We ran r2SCAN meta-GGA on V2Co9Al (space group P4/mmm) and found that its resistivity times mean free path along worst axis is 22.7 ×10⁻¹⁶ Ω m² and its spin polarisation of current is -42 %.

We ran r2SCAN meta-GGA on ordered CeGa0.5Al2.5 (space group No. 38) and found that its resistivity times mean free path along worst axis is 42.4 ×10⁻¹⁶ Ω m².

When CaPd6Sn (space group P-6m2) is calculated with r2SCAN meta-GGA, the resistivity times mean free path along worst axis is 34.4 ×10⁻¹⁶ Ω m².

When TiMn3 (space group No. 12) is calculated with r2SCAN meta-GGA, the resistivity times mean free path along worst axis is 58.2 ×10⁻¹⁶ Ω m².

When Ag6ZnSb (space group No. 2) is calculated with r2SCAN meta-GGA, the resistivity times mean free path along worst axis is 24.1 ×10⁻¹⁶ Ω m².

When Y3RhSn3 (space group No. 12) is calculated with r2SCAN meta-GGA, the resistivity times mean free path along worst axis is 44.7 ×10⁻¹⁶ Ω m².

When 6H-CaAlSi (space group No. 194) is calculated with r2SCAN meta-GGA, the resistivity times mean free path along worst axis is 58.2 ×10⁻¹⁶ Ω m².

We ran r2SCAN meta-GGA on Ca8Rh2Au3 (space group No. 65) and found that its resistivity times mean free path along worst axis is 42.6 ×10⁻¹⁶ Ω m².